* TiSn$_{3}$O$_{8}$ (Immm, no. 71), H$_{\mathrm{i}}$: r2SCAN with HSE06 band edges (remark: further charges may be stable) number of unpaired electrons (q = +1) 0.00, number of unpaired electrons (q = 0) 1
* GeSi$_{2}$N$_{4}$ (R$\bar{3}$m, no. 166): DFT-r2SCAN V/N 10.2 Å^3/atom